Computed values

NiAs-type CrSe (#194) was studied in HSE (remark: not the ground state), where its net moment per formula unit equals 4.00 μB.
tetragonal W2Mn21B6 (#107) was studied in r²SCAN, where its net moment per formula unit equals 0.00 μB.
monoclinic LiCrF5 (#14) was studied in r²SCAN, where its net moment per formula unit equals 0.00 μB.
Within r²SCAN, SrCaMgAl3Si3P (Pm) is found to have a net moment per formula unit of 0.00 μB.
Within r²SCAN+rVV10, rhombohedral HgNb2S4 (#166) is found to have a net moment per formula unit of 1.16 μB.
Within GGA-PBEsol, HfCuSi (Pnma) is found to have a net moment per formula unit of 0.00 μB.
monoclinic Hf2Mn4Zn3C3 (#15) was studied in r²SCAN, where its net moment per formula unit equals 0.00 μB.
Within r²SCAN+rVV10, rhombohedral Cs3AuO (#161) is found to have a net moment per formula unit of 0.00 μB.
NaLuMg2Cd4Te8 (P-3m1) was studied in r²SCAN+rVV10, where its net moment per formula unit equals 0.00 μB.
Within HSE, trigonal Sn3Mn3Se2Te4 (#156) (remark: another spin order may be lower) is found to have a net moment per formula unit of 14.47 μB.
Within r²SCAN, trigonal Hf2ZrVSe8 (#164) (remark: another spin order may be lower) is found to have a net moment per formula unit of 1.09 μB.
Within r²SCAN, trigonal Hf2Mn (#164) is found to have a net moment per formula unit of 0.00 μB.
Within r²SCAN+rVV10, monoclinic TlAl3Te5 (#11) is found to have a net moment per formula unit of 0.00 μB.
Within GGA-PBE, orthorhombic CsYbCl3 (#74) is found to have a net moment per formula unit of 0.00 μB.
Within r²SCAN, triclinic Cu2InAlSe3S (#1) is found to have a net moment per formula unit of 0.00 μB.
orthorhombic KTlS3 (#36) was studied in r²SCAN+rVV10, where its net moment per formula unit equals 0.00 μB.